First-principles data

Calculations on Pr(0001) [P63/mmc]/Ba2ZnO3(001) [C2/c] with r2SCAN+rVV10 yield a d_min (film–substrate) of 2.38 angstrom and an interface dipole of 2.38 eV.

With r2SCAN+rVV10, we obtain for Sb(0001) [R-3m]/MgO(100) [Fm-3m] a d_min (film–substrate) of 3.41 angstrom and an interface dipole of 0.241 eV.

With r2SCAN+rVV10, we obtain for NbAs(001) [I41md]/ZrB12(100) [Fm-3m] a d_min (film–substrate) of 2.11 angstrom.

With r2SCAN+rVV10, we obtain for Fm-3m ScSb(100) on Pa-3 PtP2(100) a d_min (film–substrate) of 2.57 angstrom and an interface dipole of -1.11 eV.

With r2SCAN+rVV10, we obtain for SiO2(001) [P41212]/NaErS2(10-14) [R-3m] a d_min (film–substrate) of 2.11 angstrom.

With r2SCAN+rVV10, we obtain for Pm-3n W(110) on P-4m2 AlInP2(100) [zincblende (110)] a d_min (film–substrate) of 2.40 angstrom and an interface dipole of -0.48 eV.

Calculations on F-43m NiMnSb(111) on P63/mmc WS2(0001) with r2SCAN+rVV10 yield a d_min (film–substrate) of 2.41 angstrom and an interface dipole of -0.93 eV.

Calculations on Au(111) [Fm-3m]/CaAl4O7(100) [C2/c], coincidence cell 2 with r2SCAN+rVV10 yield a d_min (film–substrate) of 2.35 angstrom and an interface dipole of 0.927 eV.

Calculations on FeCo(110) [Pm-3m]/KLaTe2(11-20) [R-3m] with r2SCAN+rVV10 yield a d_min (film–substrate) of 2.62 angstrom and an interface dipole of 1.93 eV.

Calculations on MoP(0001) [P-6m2]/Ge4As2Te7(0001) [R-3m] with r2SCAN+rVV10 yield a d_min (film–substrate) of 2.45 angstrom and an interface dipole of -0.239 eV.

Calculations on SnSe(010) [Cmcm]/BaTiO3(210) [P4mm] with r2SCAN+rVV10 yield a d_min (film–substrate) of 2.14 angstrom.

Calculations on NbB2(0001) [P6/mmm]/SiC(111)B [F-43m], coincidence cell 2 with r2SCAN+rVV10 yield a d_min (film–substrate) of 2.36 angstrom and an interface dipole of -0.647 eV.

With r2SCAN+rVV10, we obtain for P-3m1 PtSe2(0001) on P4/nmm BiOF(001) a d_min (film–substrate) of 2.99 angstrom and an interface dipole of -0.0626 eV.

With r2SCAN+rVV10, we obtain for P42/mnm CrO2(100) on Fm-3m Pd(111) a d_min (film–substrate) of 2.03 angstrom and a ΔΦ (film relative to the substrate) of 1.19 eV.

Calculations on TaAs(103) [I41md]/Bi4Ge3O12(110) [I-43d] with r2SCAN+rVV10 yield a d_min (film–substrate) of 1.92 angstrom and an interface dipole of 0.39 eV.

Calculations on TaAs2(10-1) [C2/m]/SrCaSn(001) [Pnma] with r2SCAN+rVV10 yield a d_min (film–substrate) of 2.69 angstrom and an interface dipole of 2.41 eV.